First-principles data

compound & symmetry & method & result \\
\hline
Cu$_{3}$NiSr & Cmcm & DFT-r2SCAN & volume per atom 16.1 Å³/atom \\
CsCuF$_{8}$H$_{2}$ & C2/m & DFT-r2SCAN & first-neighbor distance r(H–F) 0.96 Å; first-neighbor distance r(Cu–F) 1.76 Å; first-neighbor distance r(Cs–F) 3.09 Å \\